Simulation summary

Q: What does r2SCAN with HSE06 band edges give for a largely disordered Be3Mo gate electrode on a-Al2O3, with 2 O/nm² at the interface (remark: a learned potential made the glass; doubtful)?
A: The hole barrier is 4.301 eV.

Task: estimate the r2SCAN result for Ca2AuGa3 [Cm].
Answer: shear modulus 37.6 GPa, Young's modulus 94.2 GPa, Poisson ratio 0.25, density 6.37 g/cm³, hydrostatic bulk modulus 62.4 GPa and universal anisotropy index 0.28

Task: estimate the r2SCAN+U result for MgFeIn4O8 [P222_1].
Answer: volume 12.7 Å³/atom

Q: What does optB88-vdW give for C5H4N2O2 [P2_1/m] (-3% [010] uniaxial strain, lateral dimensions fixed)?
A: The computed band gap is 2.81 eV.

Task: estimate the SCAN result for rock-salt vanadium monoxide [Fm-3m] (remark: in its own antiferromagnetic order).
Answer: magnetic moment 0.00 μB/atom

Task: estimate the r2SCAN result for La3Pt2Ag2Ge4 [Immm].
Answer: mean Bader charge (La) 1.64 e, mean Bader charge (Pt) -1.33 e, mean Bader charge (Ag) -0.29 e and mean Bader charge (Ge) -0.42 e

Task: estimate the r2SCAN result for Hf4GaAlC2 [P-6m2].
Answer: reflectance (450 nm) 42 %, reflectance (550 nm) 46 %, reflectance (633 nm) 50 % and reflectance (650 nm) 51 %

Q: What does r2SCAN+rVV10 give for amorphous Al34Ge31Si30Sr5 oxide (remark: a learned potential made the glass; this method failed its lab check; its conductivities tend to be low)?
A: The Allen-Feldman thermal conductivity (600 K) is 0.904 W/(m K).

Q: What does r2SCAN give for Mg3Ni2Si [Fd-3m] (remark: metallic, and in good metals electrons carry most of the heat)?
A: The bulk over shear modulus is 1.41, the longitudinal sound speed is 6.83 km/s, the transverse sound speed is 4.12 km/s, the mean sound speed is 4.56 km/s, the Debye temperature is 553 K and the minimum lattice thermal conductivity is 1.4 W/(m K).

Q: What does r2SCAN give for La2AuZn [Fm-3m]?
A: The interband ε2 (0.5 eV) is 39, the interband ε2 (0.75 eV) is 31, the interband ε2 (1 eV) is 26, the interband ε2 (1.25 eV) is 28, the interband ε2 (1.5 eV) is 19 and the interband ε2 (2 eV) is 18.

Q: What does r2SCAN+U and HSE06 give for Ba2Sm2Fe4O11 [Cmmm]?
A: The static dielectric constant is 32.5.

Task: estimate the r2SCAN result for Y6TeO12 [R-3].
Answer: electron Frohlich coupling 2.53, electron polaron binding 180 meV, electron polaron mass 1.5 m_e, hole Frohlich coupling 5.61 and mean longitudinal polar phonon 69 meV

Task: estimate the HSE06 result for sodium hexafluorostannate (Na2SnF6) [P4_2/mnm].
Answer: computed band gap 7.67 eV

Q: What does r2SCAN give for LaNb4O6 [P4/mmm]?
A: The nearest neighbours (Nb–O) is 2.04 Å and the nearest neighbours (La–O) is 2.77 Å.

Task: estimate the PBEsol+DMFT result for Sc2FeAl4Si2 [I4/mmm].
Answer: largest lasting moment of a d shell in the paramagnet 0.237 μB, largest instantaneous moment of a d shell 1.602 μB and mass enhancement of the quasiparticles 1.133

Task: estimate the r2SCAN with HSE06 band edges result for As_Cd in chalcopyrite cadmium silicon arsenide [I-42d].
Answer: emission width at 300 K (hole capture at charge 0) 0.34 eV

Task: estimate the r2SCAN result for the (11-20) surface plane of SrCuAs [P6_3/mmc] (d_slab = 4.2 Å).
Answer: surface ionization energy 3.54 eV

Task: estimate the r2SCAN result for UCr2Al20 [Fd-3m].
Answer: magnetisation 0.18 T and spin polarisation at Fermi level 18 %

Q: What does HSE06 give for NbPdGa [I4mm]?
A: The computed band gap is 0.00 eV.

Task: estimate the r2SCAN+SOC result for MnB4 [Immm].
Answer: orbital moments (spins along a, Mn) 0.000 μB and orbital moments (spins along c, Mn) -0.009 μB

Task: estimate the HSE06 result for the (1 0 -1) surface plane of Ca5CuO6 [C2/m] (top layer O, then Ca5CuO4, from the bulk band edges).
Answer: surface electron affinity 1.71 eV

Q: What does r2SCAN give for the (0001) surface plane of TiTa2Au2C2 [R-3m]?
A: The surface energy is 1.12 J/m2.

Task: estimate the r2SCAN result for the (1 1 0) surface plane of B20 osmium monosilicide (top layer Si, then OsSi).
Answer: outer atoms move out from slab middle (Si) -0.05 Å

Q: What does the study of doping limits (r2SCAN+rVV10, against HSE06's band edges) give for PbBi2Se4 [R-3m]?
A: The n-type doping limit below the conduction-band bottom is 0.02 eV, the p-type doping limit above the valence-band top is 0.24 eV and the higher doping limit is 0.24 eV.